Simulation summary

We ran r2SCAN+U on trigonal AlInMnF6 [#149] and found that its bulk elastic modulus is 40 GPa.